Simulation summary

HfNF [P2$_1$/m]
functional: r2SCAN
net moment: 0.00 μB per formula unit

K2PbCu(NO2)6 [Fmmm]
functional: r2SCAN
net moment: 1.00 μB per formula unit

CoVO3F2 [Cmcm]
functional: PBE+U
remark: another spin order may be lower
net moment: 4.00 μB per formula unit

NaCuSi [Pnma]
functional: r2SCAN
net moment: 0.00 μB per formula unit

LiTa3OsB5 [P-1]
functional: PBE
net moment: 0.00 μB per formula unit

MnNi$_4$ [I4/m]
functional: PBEsol
net moment: 0.00 μB per formula unit

iron dibromide [P$\bar{3}$m1]
functional: HSE06+D3
remark: D3 may have made this false; in its own antiferromagnetic order
net moment: 0.00 μB per formula unit

half-Heusler titanium cobalt antimonide
functional: r2SCAN
net moment: 0.00 μB per formula unit